First-principles data

crystal  space group  functional  remark  result
InTiHfC  P6_3mc, hexagonal  DFT (r2SCAN)  -  plasma frequency ω_p 3.78 eV; RMS Fermi velocity 5.90 ×10⁵ m/s; ρ_0λ product 20.6 ×10⁻¹⁶ Ω m²; smallest principal plasma frequency 1.74 eV; highest plasma frequency ω_p in any direction 4.47 eV; product of bulk resistivity and mean free path (ρ_0λ) along the optimal axis 15.1 ×10⁻¹⁶ Ω m²
tungsten(110) bonded to Al2SiO5(101) (andalusite type)  -  r²SCAN+rVV10  this method failed a lab check: a work of adhesion's change between two substrates  ideal work of separation (W_sep) 1.24 J m⁻²; interfacial work of adhesion (bounded above by 2γ of the metal) 1.24 J m⁻²; contact angle (CA) 133 deg